Crystal, Case, Theory, Remark, Result, observed
LaRh2 (110)/GeSe (001), -, r2SCAN+rVV10 with HSE06 band edges, this method failed a lab check: a barrier's change between two metals on one substrate, ΦBn 0.954 eV; ΦBp 0.378 eV, -
4H-SiC (000-1) with an ErPt2 overlayer, -, r2SCAN with HSE06 band edges, this method failed its lab check; 4f levels left out, ΦBn 1.16 eV; ΦBp 1.97 eV, -
TaP (101)/Bi2O2S (110), -, r2SCAN+rVV10 with HSE06 band edges, this method failed a lab check: a barrier's change between two metals on one substrate, ΦBn 0.00811 eV; ΦBp 1.33 eV, -
a-TaO2.14N0.24 deposited on InAlAs2, -, r2SCAN with hybrid band edges, a learned potential made the glass; this method failed its lab check, conduction band offset (TaO2.14N0.24 relative to InAlAs2) 0.76 eV; valence band offset (barrier for holes) 2.661 eV, -
Y2C (0001)/ZnTe (110), -, r2SCAN+rVV10 with HSE06 band edges, this method failed a lab check: a barrier's change between two metals on one substrate, ΦBn 1.02 eV; ΦBp 1.02 eV, -
AlGaN2 (000-1) with a PdSn3 overlayer, -, r2SCAN with HSE06 band edges, this method failed its lab check, ΦBn 2.47 eV; ΦBp 1.72 eV, -
LaB6 (111)/InGaAs2 (100) [zincblende (110)], -, r2SCAN+rVV10 with HSE06 band edges, this method failed a lab check: a barrier's change between two metals on one substrate, ΦBn -0.04 eV; ΦBp 0.60 eV, -
amorphous Sn0.7La0.3O1.85 on InAs, -, r2SCAN with hybrid band edges, a learned potential made the glass; this method failed its lab check, conduction band offset (Sn0.7La0.3O1.85 relative to InAs) 0.763 eV; valence band offset (barrier for holes) 2.848 eV, -
CuPd (110) on LaScO3 (100) (orthorhombic perovskite type), -, r2SCAN+rVV10 with HSE06 band edges, -, ΦBn 2.91 eV, -
a-MgO deposited on 3C-SiC, -, r2SCAN with hybrid band edges, a learned potential made the glass; this method failed its lab check, conduction band offset (MgO relative to 3C-SiC) 2.566 eV; valence band offset (barrier for holes) 0.873 eV, "the interface of MgO with SiC (4H): conduction band offset 0.92 eV (in size, 8 degree miscut substrate, photoemission), valence band offset 3.65 eV (in size, 8 degree miscut substrate, photoemission)"
AlN (000-1) with an Y3Ge5 overlayer, -, r2SCAN with HSE06 band edges, this method failed its lab check, ΦBn 2.52 eV; ΦBp 3.09 eV, -
"Ge in place of Si at the interface of NiSi2(111) on Si(111), type A", 1.95×10¹⁴ per cm², HSE06 hybrid DFT, an idealized interface; the same calculation in r2SCAN failed its lab check, n-type Schottky barrier height 0.70 eV; hole barrier height 0.45 eV, -